DFT results

* monoclinic C$_{14}$H$_{8}$N$_{2}$ (C2/c): r2SCAN+rVV10 unit cell volume 953.3 Å³, number of formula units Z 4
* orthorhombic UMn$_{2}$ (Imma): DFT-LDA unit cell volume (Z = 4) 159.8 Å³, volume per atom 13.31 Å³
* CsRb2Ir3Te6 (Cm): r2SCAN meta-GGA unit cell volume 722.0 Å³, number of formula units Z 2
* orthorhombic CrAs$_{2}$ (Pnnm): HSE06 hybrid DFT (remark: not the ground state; doubtful: the cell isn't fully relaxed) unit cell volume 103.0 Å³, number of formula units Z 2
* orthorhombic Fe$_{3}$Co$_{3}$Pt$_{2}$ (Pmm2): DFT (PBEsol) unit cell volume 95.75 Å³, number of formula units Z 1
* rhombohedral Sc$_{2}$C (R-3m): PET-OMAD-S (machine-learned potential) unit cell volume (hexagonal axes) 155.0 Å³, number of formula units Z 3
* cubic La$_{3}$AlO (Pm-3m): PBEsol+D3(BJ) unit cell volume 118.4 Å³, number of atoms in the cell 5
* trigonal CdBe$_{5}$S$_{3}$Te$_{3}$ (P3m1): DFT-LDA unit cell volume (12 atoms) 230.2 Å³, volume per atom 19.18 Å³
* cubic Co$_{7}$Ge (Fm-3m): DFT-LDA (remark: doubtful) unit cell volume (Z = 4) 318.7 Å³, volume per atom 9.960 Å³
* Al2GaInAsSb3 (Pm, monoclinic): DFT (PBEsol) unit cell volume (8 atoms) 228.9 Å³, volume per atom 28.61 Å³
* rhombohedral Cd$_{6}$Zn (R-3): SevenNet-l3i5 (machine-learned potential) unit cell volume (hexagonal axes, Z = 3) 465.1 Å³
* Nb2WO6 (P42/mnm): r2SCAN+U unit cell volume 213.8 Å³, number of atoms in the cell 18